tetragonal Cu$_{2}$HfTi$_{3}$ in P4mm was studied in GGA-PBEsol, where its resistivity times mean free path, ρλ (in the basal plane) equals 15.18 10⁻¹⁶ Ω m², its resistivity times mean free path, ρλ (along c) equals 24.05 10⁻¹⁶ Ω m², its Poisson's ratio (Hill average) equals 0.308, its longitudinal speed of sound in a polycrystal equals 5.184 km/s, its transverse speed of sound in a polycrystal equals 2.729 km/s and its elastic Debye temperature equals 363.4 K.